Calculated properties

| Crystal | Symmetry | Functional | Result |
|---|---|---|---|
| Li$_2$AgHgF$_6$ | P1 | r²SCAN | hole effective mass along a direction 8° from [01$\bar{1}$] 2.9 m0; hole effective mass along a direction 6° from [011] 4.0 m0; valence-band hole effective mass at an angle of 7° to the reciprocal axis a* 28 m0 |
| Li$_2$(SH)(SeH) | Pmc2$_1$ | r²SCAN | hole mass along the a-axis 0.52 m0; effective hole mass parallel to b 1.7 m0; c-axis hole mass m$_h$,c 2.3 m0 |
| K2Ce2CoO6 | C2/m | r2SCAN+U | hole mass 5° off the a-axis 3.4 m0; hole eff. mass (5° from ab-plane normal) 18 m0; effective hole mass parallel to b 19 m0 |
| titanium(IV) pyrophosphate | P2$_1$/c | r²SCAN | hole mass 2° off the a-axis 4.8 m0; hole eff. mass (2° from ab-plane normal) 48 m0 |